First-principles data

Hf₃Zr₃VBi₂ (space group #189) / r2SCAN / magnetic moment 0.00 μB/formula unit
Co₄BeGaSi₂ (space group #166) / r2SCAN (remark: the magnetic order is undecided) / net magnetic moment 1.86 μB per formula unit
CsCu3O2 (space group P63/mmc) / r2SCAN / total magnetic moment 0.00 μB/formula unit
PdTa₂Se₆ (space group #12) / r²SCAN+rVV10 / total magnetic moment per formula unit 0.00 μ_B
Cu₃ZnF₇ (space group #160) / r2SCAN / total magnetic moment 2.00 μB per formula unit
YMg₂Si (space group #63) / PBE / total magnetic moment 0.00 μB/formula unit
NaVCl₃ (space group #63) / PBE / net moment per formula unit 0.00 μB
Lu2V2O7 (space group P1) / r²SCAN+U / total magnetic moment 2.00 μB/formula unit
L21 Ni₂ZnGe / r2SCAN / magnetic moment 0.00 μB per formula unit
U₂Sb₂BiAs (space group #115) / PBEsol+SOC (remark: another spin order may be lower) / total magnetic moment per formula unit 2.65 μB
KCu₂ScAl₂Si₂O₁₂ (space group #2) / r²SCAN+U / net magnetic moment 0.00 μB/formula unit
Ba₃CrO₅ (space group #140) / r2SCAN / total spin moment 0.00 μB/formula unit
TiNb₂Co₂NiSi₃ (space group #156) / r2SCAN / total spin moment 0.00 μB/formula unit
Ni₂In₂O₅ (space group #164) / r²SCAN+U / net magnetic moment 0.00 μB per formula unit
NaCu₂HgCl₆ (space group #15) / r²SCAN+U+rVV10 / total spin moment per formula unit 1.0 μB
CsBaCa2Sb2 (space group P4/nmm) / r²SCAN+rVV10 (remark: the magnetic order is undecided) / magnetic moment per formula unit 1.0 μB
Ti₂Mn₄NiAl₃ (space group #166) / PBEsol (remark: the magnetic order is undecided) / total magnetic moment 4.91 μB per formula unit
GaGeSiP (space group #9) / r²SCAN+rVV10 / magnetic moment 0.00 μB per formula unit
LiAuAl (space group P63/mmc) / r2SCAN / total magnetic moment per formula unit 0.00 μ_B
AuInO₂ (space group #166) / HSE06 / total spin moment 0.00 μB per formula unit
CuInSe₂ (space group #83) / r²SCAN+rVV10 / net magnetic moment 0.00 μB per formula unit
Mn₂CoPb (space group #216) / LDA (remark: another spin order may be lower) / total spin moment 7.69 μB per formula unit
LuPaO₄ (space group #123) / HSE06 / total spin moment 0.00 μB per formula unit
Mn₃FeCrS₅ (space group #156) / r2SCAN / magnetic moment per formula unit 0.00 μB
Au₂AgCoIn₂ (space group #115) / optB88-vdW (remark: not the ground state) / total spin moment 1.72 μB/formula unit
VWSe2Te2 (space group P-6m2) / LDA / magnetic moment per formula unit 0.00 μB
SiC (space group Pm-3n) / HSE06 / magnetic moment 0.00 μB per formula unit
LiPtAl2 (space group Fm-3m) / PBEsol / total magnetic moment per formula unit 0.00 μ_B
Li4Ba2InBi3 (space group P-4m2) / r²SCAN+rVV10 / magnetic moment 0.77 μB per formula unit
Mg2ZnBN3 (space group P63/mmc) / r2SCAN / net moment 0.00 μB/formula unit
MnAu₇ (space group #139) / r2SCAN / magnetic moment per formula unit 0.00 μB
NiPd₅Hg₄ (space group #123) / r2SCAN (remark: the magnetic order is undecided) / magnetic moment 1.02 μB/formula unit